Calculations on YTh3C3O (Pm-3m) with DFT-r2SCAN yield a total magnetic moment of 0.00 μB per formula unit. Calculations on Pt3AuB (P-62m, #189) with DFT-r2SCAN yield a magnetic moment of 0.00 μB per formula unit.